chalcopyrite CdSiAs2 in I-42d by r2SCANh => total spin moment 0.00 μB/formula unit
CuCl4 in C2/m by rev-vdW-DF2 (remark: another spin order may be lower) => magnetic moment per formula unit 0.99 μB
MgTi2Cu3 in P4/mmm by r2SCAN meta-GGA (remark: another spin order may be lower) => magnetic moment per formula unit 1.71 μB
Al1 Br6 In1 Ni1 in P-1 by r2SCAN+U (remark: the magnetic order is undecided) => net magnetisation 2.00 μB per formula unit
triclinic CuWO₄ by r2SCAN meta-GGA => net magnetic moment per f.u. 0.00 μ_B
As2 Cu1 Tb1 in P4/nmm by r2SCAN meta-GGA (remark: other calculations of this phase find no net moment) => total spin moment 6.07 μB/formula unit
Hf2 S10 Sn1 V2 in P-3m1 by r2SCAN meta-GGA (remark: another spin order may be lower) => total magnetic moment per formula unit 2.06 μB
MnCrO4 in I41md by r2SCAN+rVV10 => total spin moment per formula unit 5.00 μB
TiMnPd6Zn8 in I4/mmm by r2SCAN meta-GGA (remark: doubtful; another spin order may be lower) => total magnetic moment 2.60 μB per formula unit
Mg2NiBr6 in C2/m by HSE06+D3 (remark: other calculations of this phase find no net moment) => total spin moment per formula unit 2.00 μB
scheelite-type SrZnF₄ by HSE06 hybrid DFT => net magnetic moment 0.00 μB per formula unit
Br3 Ti1 in P-1 by r2SCAN+U+rVV10 => net magnetic moment 1.0 μB per formula unit
double perovskite Ba₂CoMoO₆ by r2SCAN+U => magnetic moment per formula unit 0.00 μB
Mg1 O6 Pb2 U1 in R3 by r2SCAN meta-GGA => net magnetisation 0.00 μB per formula unit
Ba3 Fe2 O5 Sc2 Si2 in I4/mmm by r2SCAN meta-GGA => net moment 0.00 μB/formula unit
tetragonal spinel ZnV₂O₄ by WC => net moment per formula unit 0.00 μB